Computed values

We ran r2SCAN on AgLa$_2$Ni$_3$Si$_4$ [No. 115] (remark: metallic, and in good metals electrons carry most of the heat) and found that its bulk modulus divided by modulus of rigidity is 1.83, its longitudinal sound velocity v$_L$ is 5.69 km/s, its transverse sound velocity is 3.20 km/s, its average sound velocity is 3.56 km/s, its T$_D$ is 413 K and its minimum phonon thermal conductivity is 1.0 W/m·K.
When PtPd5As [P4/mmm] is calculated with PBEsol, the bulk modulus K is 196 GPa.
We ran r2SCAN on Cs$_2$F$_{12}$Hg$_3$Zn [No. 166] and found that its modulus of the Hg atomic spin moment with SO coupling is 0.15 μB.
We ran r2SCAN+rVV10 on SiO$_{0.762}$N$_{0.825}$ glass (remark: a learned potential made the glass; this method failed its lab check; its conductivities tend to be low) and found that its κ$_{AF}$ at 100 K is 0.465 W/m·K, its κ$_{AF}$ at 150 K is 0.724 W/m·K, its κ$_{AF}$ at 200 K is 0.919 W/m·K, its κ$_{AF}$ at 250 K is 1.07 W/m·K, its κ$_{AF}$ at 400 K is 1.34 W/m·K and its κ$_{AF}$ at 500 K is 1.43 W/m·K.
We ran HSE06 on AgBr$_6$CsV [No. 5] and found that its computed min. direct gap is 1.27 eV.
When CdKLiO$_2$ [No. 12] is calculated with r2SCAN, the magnitude of the Li quadrupole coupling constant is 0.078 MHz, the Li NQR frequency ν$_{NQR}$ (highest line) is 0.041 MHz, the electric field gradient (EFG) V$_{zz}$ at cadmium nuclei is 17.0 ×10²¹ V/m² and the (V$_{xx}$ − V$_{yy}$)/V$_{zz}$ at the Cd site is 0.20.
When Sc3FeRh2 [P4/mmm] is calculated with HSE06, the computed bandgap is 0.00 eV.
When FeI$_4$Li$_2$ [No. 111] is calculated with HSE06, the computed bandgap is 3.37 eV.